{"formula": "quaternary Heusler CrFeCoGa", "sg": "F-43m", "xc": "PBEsol", "cell volume (16 atoms) [Å³]": 178.6, "volume per atom [Å³]": 11.17}
{"formula": "orthorhombic WRh2", "sg": "Fmmm", "xc": "PBEsol", "remark": "doubtful: it relaxed to a cell whose proportions differ from the given one's by over 8%", "cell volume (12 atoms) [Å³]": 170.7}
{"formula": "hexagonal ScAuGe", "sg": "P-6m2", "xc": "r2SCAN", "cell volume (6 atoms) [Å³]": 111.7}
{"formula": "cubic TaRu2In", "sg": "Fm-3m", "xc": "BEEF-vdW", "cell volume [Å³]": 260.9, "number of formula units Z": 4, "volume per atom [Å³]": 16.31}
{"formula": "orthorhombic Co2NiSi6", "sg": "Fmmm", "xc": "GFN1-xTB (tight binding)", "cell volume [Å³]": 503.7, "number of formula units Z": 4, "volume per atom [Å³]": 13.99}
{"formula": "orthorhombic W3MoO12", "sg": "Pmm2", "xc": "PBE", "cell volume [Å³]": 230.0, "number of formula units Z": 1}
{"formula": "tetragonal Cu3Bi", "sg": "I4/mmm", "xc": "PBEsol", "cell volume (8 atoms) [Å³]": 122.9}
{"formula": "YbB12", "sg": "Fm-3m", "xc": "PBEsol", "cell volume [Å³]": 410.4, "number of formula units Z": 4}